Calculated properties

Task: estimate the PBE+D3(BJ) result for ordered Ga0.5Al0.5As (Pmn21).
Answer: conventional cell volume 186.1 Å³ and number of atoms in the cell 8

Q: What does PBEsol give for bismuth titanium aluminum oxide (Bi2TiAlO6) (Amm2)?
A: The conventional cell volume (20 atoms) is 236.7 Å³.

Q: What does r2SCAN give for strontium scandium oxide (SrSc2O4) (C2/c)?
A: The conventional cell volume (Z = 12) is 1123 Å³.

Task: estimate the PBE+D3(BJ) result for vanadium sulfide (VS2) (P-3m1).
Answer: conventional cell volume (3 atoms) 47.88 Å³

Q: What does r2SCAN+SOC give for ScAg8 (I4/mmm)?
A: The conventional cell volume is 318.3 Å³, the number of formula units Z is 2 and the volume per atom is 17.68 Å³.

Task: estimate the PBEsol result for YIn2N3 (C2/c).
Answer: conventional cell volume (24 atoms) 316.1 Å³

Q: What does PET-OMat-S (machine-learned potential) give for Co4ZnGaN2 (P-6m2)?
A: The conventional cell volume is 83.17 Å³ and the number of atoms in the cell is 8.

Q: What does r2SCAN give for yttrium zirconium tungsten carbide (Y4Zr5W2C8) (P2/m)?
A: The conventional cell volume (Z = 1) is 305.3 Å³.